DFT results

Q: What does r2SCAN meta-GGA give for LiCaBr₃Cl₂ (Pnma)?
A: The bulk modulus is 16 GPa.

Task: estimate the r2SCAN meta-GGA result for Ca₃PtAu₂ (Cmmm).
Answer: bulk modulus 61 GPa

Q: What does r2SCAN meta-GGA give for Y2Mg3Ag2 (C2/m)?
A: The bulk modulus is 57 GPa.

Task: estimate the r2SCAN meta-GGA result for La₂ZnPtO₆ (R3̄).
Answer: bulk modulus 170 GPa

Q: What does r2SCAN meta-GGA give for Ag₅AuF₄ (Cm)?
A: The bulk modulus is 77 GPa.

Task: estimate the r²SCAN+rVV10 result for Zr2Se (Pnnm).
Answer: bulk modulus 129 GPa

Q: What does r2SCAN meta-GGA give for Ti₂PdGe₂ (C2/m)?
A: The bulk modulus is 148 GPa.

Q: What does HSE06 hybrid DFT give for Cu₃PS₄ (copper thiophosphate) (P4̄3m)?
A: The bulk modulus is 77 GPa.

Task: estimate the r²SCAN+U result for BaMgNi3O8 (R-3m).
Answer: bulk modulus 95 GPa

Task: estimate the r2SCAN meta-GGA result for Li₂CdSiTe₃Se (Cm).
Answer: bulk modulus 31 GPa

Q: What does r2SCAN meta-GGA give for Pb2MgTeO6 (Fm-3m)?
A: The bulk modulus is 136 GPa.

Q: What does r2SCAN meta-GGA give for Fe₃Co (P4/mmm)?
A: The bulk modulus is 198 GPa.